Q: What does r2SCAN+D3 give for the (203) face of Ta3SeS8 (space group No. 11)?
A: The surface energy is 0.28 J/m^2.

Task: estimate the r2SCAN+rVV10 result for ZrS(001)/La2O2S(01-11).
Answer: shortest nearest-neighbor distance across the interface 2.06 Å and interfacial dipole energy 0.46 eV